Compound, Method, Remark, Lattice vibrational entropy at 300 K [k_B per atom], Zero-point energy [meV/atom]
Ni50Ta15B35 amorphous alloy (at.%), r2SCAN, a learned potential made the glass, 2.83, 57.0
"a-SiO2–P2O5 (91.9 mol% SiO2, 8.1 mol% P2O5)", r2SCAN+rVV10, a learned potential made the glass; the cells have voids, 1.70, 106
a-C46Si24H19N11 (2.777 g/cm3), r2SCAN+rVV10, a learned potential made the glass, 0.861, 162
Ti63W23B14 amorphous alloy (at.%), r2SCAN, a learned potential made the glass; some cells are partly ordered, 3.46, 42.2
amorphous Ti81Hf11Bi8 oxide, r2SCAN+rVV10, a learned potential made the glass, 2.19, 72.2
a-(Ta2O5)0.291(La2O3)0.283(HfO2)0.425, r2SCAN+rVV10, a learned potential made the glass, 2.67, 64.1
a-N40Si35H25 (2.062 g/cm3), r2SCAN+rVV10, a learned potential made the glass, 1.199, 141
a-(Bi2O3)0.46(PbO)0.54, r2SCAN+rVV10, a learned potential made the glass, 3.87, 45.0
amorphous Ge20As19Se37S24, r2SCAN+rVV10, a learned potential made the glass, 4.44, 32.8
amorphous Mg39Al35Si26 oxide, r2SCAN+rVV10, a learned potential made the glass, 1.73, 89.6
Ni50W24Ir14B12 amorphous alloy (at.%), r2SCAN, a learned potential made the glass, 3.70, 39.2
a-Al0.54La0.46O1.21N0.2, r2SCAN+rVV10, a learned potential made the glass, 2.37, 71.8